| Crystal | Symmetry | Functional | Result |
|---|---|---|---|
| tungsten triselenide | Pm-3m | PET-MAD-S 1.6 (machine-learned potential) | unit-cell volume 116.9 Å³; number of formula units Z 1; volume per atom 29.22 Å³ |
| Pt2Pb5 | R-3m | MACE-MPA-0 (machine-learned potential) | volume of the conventional unit cell (hexagonal axes, Z = 3) 588.2 Å³ |
| ordered InP0.6Sb0.4 | R3m | PET-MAD-S 1.6+D3(BJ) (machine-learned potential) | conventional cell volume (hexagonal axes, 30 atoms) 861.4 Å³ |
| Bi7NbSi8O28 | P1 | HSEsol | volume of the unit cell 573.3 Å³; number of atoms in the cell 44 |
| WRh7 | Fm-3m | GFN1-xTB (tight binding) | unit cell volume (32 atoms) 461.4 Å³ |
| LaZn | Pm-3m | MACE-MPA-0 (machine-learned potential) | cell volume V (Z = 1) 53.30 Å³; volume per atom 26.65 Å³ |
| Ca5OSe4 | I-4m2 | HSE06 hybrid DFT | unit cell volume (Z = 2) 597.7 Å³; volume per atom 29.88 Å³ |
| Y2ScZrO5N | R3m | r2SCAN meta-GGA | unit cell volume (hexagonal axes, Z = 3) 415.2 Å³ |
| Li3Mg2SbTe2 | I-4m2 | r2SCAN meta-GGA | unit-cell volume (Z = 2) 425.1 Å³ |
| RaBa4SrIn4NOF25 | Pm | r2SCAN meta-GGA | volume of the conventional unit cell 537.2 Å³; number of formula units Z 1 |
| Cs2Li2BeAl2As4 | Ibam | r2SCAN+rVV10 | conventional cell volume 1062 Å³; number of atoms in the cell 44 |
| KV3O5 | P-1 | r2SCAN+U | cell volume (Z = 2) 215.3 Å³; volume per atom 11.96 Å³ |